| Formula | Space group | Functional | Result | experimental value |
|---|---|---|---|---|
| SrCa3Pd8 | No. 160 | r2SCAN meta-GGA | E above hull 5 meV per atom; cohesion energy 4.10 eV atom⁻¹; total density of states (TDOS) at E_F 0.51 per eV per atom; unenhanced Sommerfeld coefficient γ 14.4 mJ/(mol K²); density 7.65 g/cm3 | - |
| Ca3Ni2Sn4 | No. 12 | r2SCAN meta-GGA | E above hull 20 meV per atom; cohesion energy 3.72 eV atom⁻¹; total density of states (TDOS) at E_F 0.48 per eV per atom; unenhanced Sommerfeld coefficient γ 10.26 mJ/(mol K²); density 5.52 g/cm3; heat of formation with spin-orbit effects included -0.544 eV atom⁻¹ | - |
| β-cerium disulfide (CeS2) | - | r2SCAN meta-GGA | E above hull 7 meV per atom; cohesion energy 5.35 eV atom⁻¹; total density of states (TDOS) at E_F 0.04 per eV per atom; unenhanced Sommerfeld coefficient γ 0.24 mJ/(mol K²); density 5.02 g/cm3 | density 4.9 g/cm³ (orthorhombic); CeS2 (phase not stated): cohesive energy 385.25 kcal/mol, or 5.5687 eV per atom |
| CePd2In | P63/mmc | r2SCAN meta-GGA | E above hull 3 meV per atom; cohesion energy 4.45 eV atom⁻¹; total density of states (TDOS) at E_F 0.72 per eV per atom; unenhanced Sommerfeld coefficient γ 6.80 mJ/(mol K²); density 9.03 g/cm3 | Sommerfeld coefficient 136.8 mJ/(mol K²) (below 0.6 K, in antiferromagnetic state, specific heat) |
| LaPt3B | No. 99 | r2SCAN meta-GGA | E above hull 0.0 meV per atom; cohesion energy 6.41 eV atom⁻¹; total density of states (TDOS) at E_F 0.11 per eV per atom; unenhanced Sommerfeld coefficient γ 1.35 mJ/(mol K²); density 14.55 g/cm3; heat of formation with spin-orbit effects included -0.937 eV atom⁻¹ | - |
| HoGa6 | No. 125 | r2SCAN meta-GGA | E above hull 0.0 meV per atom; total density of states (TDOS) at E_F 0.15 per eV per atom; unenhanced Sommerfeld coefficient γ 2.45 mJ/(mol K²); density 7.42 g/cm3 | - |
| Hf2AgZn6 | No. 191 | r2SCAN meta-GGA | E above hull 43 meV per atom; cohesion energy 2.89 eV atom⁻¹; total density of states (TDOS) at E_F 0.47 per eV per atom; unenhanced Sommerfeld coefficient γ 9.90 mJ/(mol K²); density 9.77 g/cm3; heat of formation with spin-orbit effects included -0.172 eV atom⁻¹ | - |
| ZrNb2Mn3 | No. 123 | r2SCAN meta-GGA | E above hull 148 meV per atom; cohesion energy 4.65 eV atom⁻¹; total density of states (TDOS) at E_F 0.87 per eV per atom; unenhanced Sommerfeld coefficient γ 12.24 mJ/(mol K²); density 7.35 g/cm3 | - |
| Ni5Ga3Si2 | No. 63 | r2SCAN meta-GGA | E above hull 29 meV per atom; cohesion energy 4.55 eV atom⁻¹; total density of states (TDOS) at E_F 0.34 per eV per atom; unenhanced Sommerfeld coefficient γ 8.1 mJ/(mol K²); density 7.57 g/cm3 | - |
| Sc11Co4In9 | Cmmm | r2SCAN meta-GGA | E above hull 0.0 meV per atom; cohesion energy 4.03 eV atom⁻¹; total density of states (TDOS) at E_F 0.52 per eV per atom; unenhanced Sommerfeld coefficient γ 29.3 mJ/(mol K²); density 6.10 g/cm3 | - |
| Fe3RhO | No. 221 | r2SCAN meta-GGA | E above hull 392 meV per atom; cohesion energy 4.76 eV atom⁻¹; total density of states (TDOS) at E_F 0.82 per eV per atom; unenhanced Sommerfeld coefficient γ 9.65 mJ/(mol K²); density 8.14 g/cm3 | - |
| Pt2TaGa | No. 194 | r2SCAN meta-GGA | E above hull 89 meV per atom; cohesion energy 6.19 eV atom⁻¹; total density of states (TDOS) at E_F 0.62 per eV per atom; unenhanced Sommerfeld coefficient γ 5.80 mJ/(mol K²); density 16.32 g/cm3; heat of formation with spin-orbit effects included -0.648 eV atom⁻¹ | - |
| La7IrPt4 | No. 8 | r2SCAN meta-GGA | E above hull 11 meV per atom; cohesion energy 5.81 eV atom⁻¹; total density of states (TDOS) at E_F 0.69 per eV per atom; unenhanced Sommerfeld coefficient γ 19.6 mJ/(mol K²); density 9.13 g/cm3; heat of formation with spin-orbit effects included -0.996 eV atom⁻¹ | - |
| Ag5SiS4 | No. 59 | r2SCAN meta-GGA | E above hull 104 meV per atom; cohesion energy 3.32 eV atom⁻¹; total density of states (TDOS) at E_F 0.23 per eV per atom; unenhanced Sommerfeld coefficient γ 5.5 mJ/(mol K²); density 5.33 g/cm3 | - |
| AgCu2PdCl6 | P-1 | r2SCAN+U+rVV10 | E above hull 38 meV per atom; total density of states (TDOS) at E_F 0.25 per eV per atom; unenhanced Sommerfeld coefficient γ 5.8 mJ/(mol K²); density 4.46 g/cm3 | - |
| Sr6Sn2NSe | No. 225 | r2SCAN+rVV10 | E above hull 91 meV per atom; cohesion energy 3.66 eV atom⁻¹; total density of states (TDOS) at E_F 0.62 per eV per atom; unenhanced Sommerfeld coefficient γ 14.5 mJ/(mol K²); density 4.34 g/cm3; heat of formation with spin-orbit effects included -1.051 eV atom⁻¹ | - |